According to HSE06, LaIClF in R3m, #160 has a theoretical bandgap of 4.1 eV.
At the r2SCAN level, Na3H2F in C2/c shows a mean atomic volume of 13 Å³ per atom.
At the r2SCAN+rVV10 level, Li$_{2}$SrUTe$_{4}$ in P2/m, #10 shows an effective mass of electrons at an angle of 6° to the crystallographic c axis of 1.8 m₀, a conduction-band effective mass along b of 3.3 m₀ and an electron effective mass at 6° from the normal to the bc plane of 4.4 m₀.
According to r2SCAN, BaZnGaF$_{7}$ in P2$_{1}$/c, #14 has a barium electric field gradient (V$_{zz}$) of 6.68 ×10²¹ V/m², an asymmetry parameter η of the Ba EFG tensor of 0.65, a Ba quadrupolar coupling constant C$_{Q}$ (absolute value) of 38.1 MHz, a position of the highest-frequency peak in the barium NQR spectrum of 20.4 MHz, a zinc electric field gradient (V$_{zz}$) of 1.86 ×10²¹ V/m² and an asymmetry parameter η of the Zn EFG tensor of 0.81.
According to r2SCAN, KNaPtP$_{2}$ in Cmcm, #63 has an effective electron mass in the c direction of 0.073 m₀, a conduction-band effective mass along b of 0.57 m₀ and an electron effective mass along a of 0.84 m₀.
At the PBEsol level, B$_{3}$Al$_{2}$P$_{2}$Sb$_{3}$ in R3m, #160 shows a theoretical minimum vertical band gap of 1.339 eV.
At the r2SCAN level, the (10-10) surface of LaIrSn in P-62m shows a workfunction of 2.8 eV.
At the r2SCAN+rVV10 level, C$_{7}$H$_{8}$AuBrN$_{2}$ in P$\bar{1}$, #2 shows a K$_{0}$ of 12 GPa.